{"formula": "Mn2Ag4GaSi", "sg": "R-3m", "xc": "PBE", "remark": "another spin order may be lower", "magnetic moment [μB/formula unit]": 8.11}
{"formula": "Dy4O5S", "sg": "P-3m1", "xc": "r²SCAN", "remark": "4f moments left out", "net moment per formula unit [μB]": 0.00}
{"formula": "intermetallic SrNiGa3", "sg": "Cmcm", "xc": "r²SCAN", "net moment [μB/formula unit]": 0.00}
{"formula": "SnRu7O16 (tin ruthenium oxide)", "sg": "Cmmm", "xc": "r²SCAN", "magnetic moment [μB per formula unit]": 2.23}